Computed values

## BaBe$_4$N$_{12}$Sr$_9$Ti$_2$ in #129
r²SCAN results
crystal density: 4.34 g/cm³
energy relative to the most stable decomposition products: 23 meV per atom
cohesive energy E$_c$: 4.72 eV per atom

## Mn$_2$O$_8$SrV$_2$ in #110
r²SCAN results
mean combined spin moment of each Mn atom and the polarization it induces: 4.93 Bohr magnetons

## amorphous Y2O3, Si on Y's site
HSE06 results
remark: this method missed its lab check; a learned potential made the glass
std. dev. over sites, vertical level vs. VBM, -1 → 0: 0.23 eV

## K$_3$Na$_2$P$_3$Sn in #64, C$_{\mathrm{P}}$ defect, site 8f at 0 0.2 0.41, in the growth that favours it most
r²SCAN+rVV10 with HSE06 band edges results
charge-state +3 formation energy (E$_F$ at the VB maximum): 2.87 eV
charge-state +2 formation energy (E$_F$ at the VB maximum): 2.51 eV
charge-state +1 formation energy (E$_F$ at the VB maximum): 2.54 eV
charge-state 0 formation energy (E$_F$ at the VB maximum): 3.03 eV
charge-state -1 formation energy (E$_F$ at the VB maximum): 4.25 eV

## SbTa$_5$ in #10
HISS+SOC results
calculated band gap: 0.00 eV

## AlY$_2$Zn$_2$ in #127, (100) slab, 13.8 Å film
r²SCAN results
D(E) averaged from about 0.2 eV below to about 0.2 eV above E$_F$: 0.848 states/eV per atom

## AgO$_2$PS$_2$Zn in #5
r²SCAN results
E$_{form}$: -1.15 eV per atom

## SSeSr$_2$ in #129
r²SCAN+rVV10 shifted to the HSE06 gap results
direct absorption onset at α = 1 μm⁻¹: 3.60 eV
calculated absorption onset relative to the band gap: 0.45 eV
direct absorption onset at α = 10 μm⁻¹: 3.91 eV
α at 589 nm (direct transitions only): 0.00 per μm
η$_{max}$ of an ideal 0.5 μm thick solar cell (direct transitions only): 0.9 %

## Ga$_2$Pd$_3$Pt$_2$ in #12
r²SCAN results
bare plasma frequency ω$_{pl}$: 5.47 eV
√⟨v_F²⟩: 6.18 ×10⁵ m/s
λ × ρ$_0$: 11.1 ×10⁻¹⁶ Ω m²
lowest plasma frequency ω$_p$: 5.09 eV
maximum Drude plasma frequency: 6.03 eV
resistivity–mean free path product along the best axis: 9.68 ×10⁻¹⁶ Ω m²

## AlSb(111)B grown on Bi$_2$Te$_2$Se(0001)
r²SCAN+rVV10 results
ideal work of separation: 0.42 J/m2
d$_{min}$ (film–substrate): 3.05 angstrom

## WO3 in Pbcn, N on O's site, site 8d at 0.22 0.49 0.01
r²SCAN with HSE06 band edges results
ZPL position for hole capture by a center of charge -1: 1.46 eV
lattice reorganization energy λ (h⁺ capture, initial q = -1): 0.70 eV
⟨ħω⟩ (h⁺ capture, initial q = -1): 69 meV
lower bound on the HR factor for hole capture at charge -1: 10.2
classical hole capture barrier from the configuration coordinate diagram (initial charge -1): 0.20 eV
E$_{em}$ (radiative h⁺ capture, initial charge -1): 0.76 eV

## SbTe3 in C2/m
r²SCAN+rVV10 results
imaginary part of the interband dielectric function at 0.5 eV: 109
imaginary part of the interband dielectric function at 0.75 eV: 61
imaginary part of the interband dielectric function at 1 eV: 22
imaginary part of the interband dielectric function at 1.25 eV: 15
imaginary part of the interband dielectric function at 1.5 eV: 8.4
imaginary part of the interband dielectric function at 2 eV: 4.0

## GeO$_4$Rh in #65
r²SCAN results
fraction of incident sunlight absorbed by an opaque specimen: 76 %
visible light transmittance of a 10 nm film: 75 %
mean interband ε″ (800–2500 nm): 8.1

## CdCs$_2$Pb in #63
HSE06+D3 results
net magnetic moment μ: 0.00 μB per atom

## GaGd$_3$O$_6$ in #36
r²SCAN results
Gd-projected mean phonon frequency: 140 cm⁻¹
Ga-projected mean phonon frequency: 250 cm⁻¹
O-projected mean phonon frequency: 411 cm⁻¹

## In$_2$Mg$_6$N in #225
r²SCAN results
R at λ = 450 nm: 65 %
R at λ = 550 nm: 57 %
R at λ = 633 nm: 59 %
R at λ = 650 nm: 57 %

## junction between Al$_{0.1875}$Ga$_{0.8125}$As$_{0.0625}$P$_{0.9375}$ and GaAs$_{1-x}$P$_x$ (x = 0.375), pseudomorphic on Al$_{0.0625}$Ga$_{0.9375}$P(001)
HSE06 + SOC results
conduction band offset (second layer relative to the first layer): 0.095 eV
valence band offset (first layer relative to the second layer): -0.548 eV
calculated E$_g$(first layer): 2.175 eV
calculated E$_g$(second layer): 1.722 eV

## B$_2$S$_6$Sr$_3$ in #15, Mn$_{\mathrm{Sr}}$ defect, site 8f at 0.16 0.49 0.59, in the growth that favours it most
r²SCAN with HSE06 band edges results
charge-state -1 formation energy (E$_F$ at the VB maximum): 3.45 eV
charge-state -2 formation energy (E$_F$ at the VB maximum): 6.58 eV
charge-state -3 formation energy (E$_F$ at the VB maximum): 10.14 eV

## 1T-Se$_2$Ti, holes
r²SCAN + SOC results
remark: The undoped crystal's own electrons and holes change the coefficient by 10 μV/K or more up to 10²⁰ per cm³ at 300 K, up to 10²¹ at 600 K and up to 10²¹ at 900 K, and the second set's often at heavier doping and lower temperature too. Those values, of which some even have their sign reversed, hang on the overlap, and on giving electrons and holes the same relaxation time. r2SCAN can close a real gap. HSE06 gives these bands no gap
Seebeck coefficient at 300 K and a carrier concentration of 1e+18 cm⁻³: -15 μV K⁻¹
Seebeck coefficient at 300 K and a carrier concentration of 1e+19 cm⁻³: -15 μV K⁻¹
Seebeck coefficient at 300 K and a carrier concentration of 1e+20 cm⁻³: -11 μV K⁻¹
Seebeck coefficient at 300 K and a carrier concentration of 1e+21 cm⁻³: 22 μV K⁻¹

## AuBaGdS$_3$ in #63
r²SCAN results
energy above the hull (EAH): 59 meV per atom
cohesive energy E$_c$: 4.88 eV per atom
crystal density: 6.62 g/cm³
heat of formation with spin-orbit effects included: -1.822 eV per atom

## MoNb$_2$O$_8$ in #1, electrons
r²SCAN + SOC results
peak relaxation-time-normalized power factor at 300 K: 4.0 ×10¹⁰ W/(m K² s)
peak relaxation-time-normalized power factor at 600 K: 14 ×10¹⁰ W/(m K² s)
peak relaxation-time-normalized power factor at 900 K: 28 ×10¹⁰ W/(m K² s)

## Ga$_2$Rh$_2$Y in #129
r²SCAN results
perceptual lightness L*: 79
CIE a*: 0.00
colour coordinate b*: -1
chroma (C*$_{ab}$): 1

## C$_{17}$H$_9$ClN$_2$O$_2$ in #2
r²SCAN+rVV10 results
EFG tensor eigenvalue V$_{zz}$ for Cl: 34.8 ×10²¹ V/m²
chlorine electric field gradient (EFG) asymmetry parameter: 0.16
abs(C$_Q$) for Cl: 68.7 MHz
frequency of the uppermost Cl NQR line: 34.5 MHz

## HgInS in #12
r²SCAN+rVV10 shifted to the HSE06 gap results
index of refraction along b at a wavelength of 589 nm: 3.27
index of refraction at 589 nm for light polarized 8° from the c-axis: 3.90
refractive index (589 nm, nearly ⊥ bc plane): 4.55